Simulation summary

CNbRuTa (space group P-6m2, No. 187)
functional: r2SCAN meta-GGA
density: 11.66 g cm⁻³
mean nearest-neighbor separation: 2.322 angstrom
unit cell dimension a: 3.065 angstrom
c lattice constant: 13.55 angstrom
mean Ta-site bond distance (CN = 3): 2.173 angstrom

FeSb₃Zr₅ (space group P6₃/mcm, No. 193)
functional: r2SCAN meta-GGA
density: 7.76 g cm⁻³
cohesive energy (E_coh): 5.22 eV/atom
electronic DOS g(EF): 0.56 per eV per atom

BCs₂NaP₂ (space group C2/m, No. 12)
functional: r²SCAN+rVV10
density: 3.21 g cm⁻³
formation energy ΔEcp relative to the most competing phases: -8 meV per atom
cohesive energy (E_coh): 3.24 eV/atom

Na3Sc3Te2Se4 (space group R3m)
functional: r2SCAN meta-GGA
density: 4.29 g cm⁻³
formation energy ΔEcp relative to the most competing phases: 22 meV per atom
cohesive energy (E_coh): 4.18 eV/atom

AgKTe (space group P6₃/mmc, No. 194)
functional: DFT (PBE)
density: 4.58 g cm⁻³
formation energy ΔEcp relative to the most competing phases: -57 meV per atom
cohesive energy (E_coh): 2.60 eV/atom

lithium metaarsenite (LiAsO₂) (space group C2/c, No. 15)
functional: r2SCAN meta-GGA
density: 3.57 g cm⁻³
formation energy ΔEcp relative to the most competing phases: 30 meV per atom
cohesive energy (E_coh): 4.24 eV/atom

ilmenite-type nickel titanate
functional: r²SCAN+U
density: 5.07 g cm⁻³
formation energy ΔEcp relative to the most competing phases: -8 meV per atom
measured: density 5.08 g/cm³

W3FeB4 (space group Pmm2)
functional: r2SCAN meta-GGA
density: 13.63 g cm⁻³
cohesive energy (E_coh): 6.99 eV/atom
electronic DOS g(EF): 0.25 per eV per atom

Hf₃O₁₂Y₄ (space group P-1, No. 2)
functional: r2SCAN meta-GGA
density: 7.20 g cm⁻³
formation energy ΔEcp relative to the most competing phases: -16 meV per atom
cohesive energy (E_coh): 7.54 eV/atom

Li3Ni3OF7 (space group R3m)
functional: r²SCAN+U
density: 3.92 g cm⁻³
formation energy ΔEcp relative to the most competing phases: 51 meV per atom

U2RuC2 (space group I4/mmm)
functional: r2SCAN meta-GGA
density: 13.41 g cm⁻³
cohesive energy (E_coh): 6.82 eV/atom
electronic DOS g(EF): 0.519 per eV per atom

Cs4HgP2 (space group R-3m)
functional: r²SCAN+rVV10
density: 4.31 g cm⁻³
formation energy ΔEcp relative to the most competing phases: -58 meV per atom
cohesive energy (E_coh): 2.06 eV/atom